First-principles data

KFe$_{3}$(HAsO$_{4}$)$_{2}$(AsO$_{4}$)$_{2}$ in C2/c
functional: r2SCAN+U
nearest neighbours (H–O): 0.98 Å
nearest neighbours (As–O): 1.66 Å
nearest neighbours (Fe–O): 1.95 Å
nearest neighbours (K–O): 2.74 Å